* TaW2 (No. 69): DFT-r2SCAN electronic DOS in a window of about ±0.2 eV centered on the Fermi energy 0.423 states/eV per atom, average Fermi velocity 7.890 10⁵ m/s